DFT results

We ran r2SCAN+U on LiFeF4 [C2/c] and found that its second-order elastic constant C44 is 58.5 GPa, its second-order elastic constant C55 is 11.4 GPa, its second-order elastic constant C66 is 27.1 GPa, its second-order elastic constant C15 is 1.1 GPa, its second-order elastic constant C25 is -2.9 GPa and its second-order elastic constant C35 is -6.4 GPa.
When cubic lead titanate (100)/InGaP2 (001) [zincblende (100)] is calculated with r2SCAN+rVV10, the work of separation (WoS) is 1.30 J/m^2, the shortest distance across the interface is 1.87 angstrom and the interfacial dipole is -0.54 eV.
When Cs7Au5O2 [Immm] is calculated with r2SCAN, the electron effective mass mn* (density of states) is 0.49 m_e, the CB effective density of states at 300 K is 8.7e+18 cm⁻³, the spacing of the two lowest CBs is 0.45 eV, the effective hole mass is 2.5 m_e, the hole density-of-states effective mass is 4.2 m_e and the 300 K effective density of valence-band states NV is 2.2e+20 cm⁻³.
When the HgSnS(100) surface [P2_1/m] (top layer Hg, then Sn) is calculated with r2SCAN+rVV10, the surface energy σ is 0.3 J/m^2.
When InSe [C2/m] (-3% uniaxial strain along [001]) is calculated with HSE06+D3, the lowest optical phonon frequency at Γ (imaginary shown as negative) is 65.83 cm⁻¹.
We ran r2SCAN with HSE06 band edges on N_Ge in CdGeN2 [I-42d] (assuming phase equilibrium with the bulk decomposition products) and found that its energy of formation for net charge +1 with the electron chemical potential at the VBM is 5.18 eV, its energy of formation for net charge 0 with the electron chemical potential at the VBM is 6.91 eV and its energy of formation for net charge -1 with the electron chemical potential at the VBM is 9.62 eV.
We ran r2SCAN on HfTaAl6 [P4/mmm] and found that its average QTAIM atomic volume of Hf is 16.9 Å³, its average QTAIM atomic volume of Ta is 23.6 Å³ and its average QTAIM atomic volume of Al is 15.0 Å³.
When Rh2PtZn [C2/m] is calculated with r2SCAN, the N(EF) with SOC is 0.86 per eV per atom and the cohesive energy with SOC is 4.51 eV per atom.
We ran r2SCAN+rVV10 on Ba2RuPtP [P4/nmm] and found that its colour parameter L* is 65, its CIELAB a* is -1, its colour coordinate b* is -7 and its chroma C* is 7.
When K2PdSe2 [Immm] is calculated with r2SCAN+rVV10, the cell volume per atom is 26 Å^3/atom.
We ran r2SCAN+rVV10 on In3ICl2 [I4/mmm] and found that its average electron effective mass is 0.36 m_e.
We ran r2SCAN on SrRh4As2 [P4_2/mnm] and found that its electron-phonon coupling strength is 0.34, its relative contribution of the three lowest phonon branches to λ is 9 %, its superconducting transition temperature is 0.00 K, its anisotropic Tc is 0.00 K, its Sommerfeld constant γ including the electron-phonon factor (1 + λ) is 12 mJ/(K² mol of formula units) and its DOS at EF summed over both spin channels is 0.52 per eV per atom.
We ran r2SCAN on ScHfNi2 [Amm2] and found that its average net Bader charge per Sc atom is 1.51 e, its average net Bader charge per Hf atom is 1.36 e and its average net Bader charge per Ni atom is -1.43 e.
We ran PET-OMAD-S (machine-learned potential) on Ga2Se3S2 [Cm] and found that its GH is 28.05 GPa, its modulus of elasticity (Hill average) is 62.34 GPa, its polycrystalline Poisson's ratio ν (Hill average) is 0.111, its polycrystalline longitudinal sound velocity is 3.716 km/s, its transverse acoustic velocity vT in polycrystalline form is 2.458 km/s and its elastic-constant Debye temperature TD is 283.6 K.
We ran r2SCAN+U on the melilite-type Ba2FeGe2O7(101) surface (top layer O, then Ba, 2 O, Ge and FeO, from the bulk band edges) and found that its CBM depth below vacuum is 1.8 eV.
We ran HSE06 on Cd3HgSTe3 [Pm] (6 GPa) and found that its calculated electronic band gap is 1.1 eV.